Simulation summary

- Cu$_{2}$ZnSiTeS$_{3}$ [No. 8]: the study of doping limits (r2SCAN+rVV10, against HSE06's band edges) n-type doping limit below the conduction-band bottom 1.23 eV, p-type doping limit above the valence-band top 0.04 eV, lower doping limit 0.04 eV
- Sc$_{2}$Ge$_{2}$O$_{7}$ [No. 227]: the study of doping limits (r2SCAN, against HSE06's band edges) n-type doping limit below the conduction-band bottom 1.685 eV, p-type doping limit above the valence-band top 1.53 eV